Calculated properties

[r2SCAN] AlAu4 (Cmmm, no. 65): cell volume = 180.9 Å³, number of atoms in the cell = 10, volume per atom = 18.09 Å³